1T-HfS₂; r²SCAN; temperature derivative of the conduction band minimum energy at 300 K without thermal expansion: -0.12 meV/K; CBM ZPR (fixed lattice): -51 meV; electron–phonon renormalisation of the conduction band minimum at 300 K with fixed lattice parameters: -67 meV
rhombohedral MgZnTeSe (R3m); r²SCAN; temperature derivative of the conduction band minimum energy at 300 K without thermal expansion: -0.28 meV/K; CBM ZPR (fixed lattice): -34 meV; electron–phonon renormalisation of the conduction band minimum at 300 K with fixed lattice parameters: -101 meV